DFT results

According to DFT-r2SCAN, rhombohedral Sc<sub>4</sub>Au<sub>3</sub>Ge (space group R-3m, no. 166) has a unscreened plasma energy of free electrons of 3.60 eV, a lowest plasmon of 13.34 eV, a sunlight absorbed by an opaque piece of 48 %, a daylight through a 10 nm film of 38 %, a width of hyperbolic range of 0.00 eV and a mean interband ε2 from 800 to 2500 nm of 26. According to DFT-r2SCAN, Mg4RhPtSi2 (space group P-6m2) has a unscreened plasma energy of free electrons of 4.84 eV, a least unscreened plasma energy over polarisations of 0.94 eV, a lowest plasmon of 16.87 eV, a sunlight absorbed by an opaque piece of 48 %, a daylight through a 10 nm film of 31 % and a width of hyperbolic range of 0.40 eV. According to DFT-r2SCAN, Zr2Pt3Au3 (space group R32) has a unscreened plasma energy of free electrons of 3.36 eV, a least unscreened plasma energy over polarisations of 3.15 eV, a lowest plasmon of 11.47 eV, a sunlight absorbed by an opaque piece of 47 %, a daylight through a 10 nm film of 21 % and a width of hyperbolic range of 0.00 eV. According to DFT-r2SCAN, perovskite-type DyRh3B has a unscreened plasma energy of free electrons of 3.68 eV, a lowest plasmon of 13.63 eV, a sunlight absorbed by an opaque piece of 48 %, a daylight through a 10 nm film of 16 % and a mean interband ε2 from 800 to 2500 nm of 14.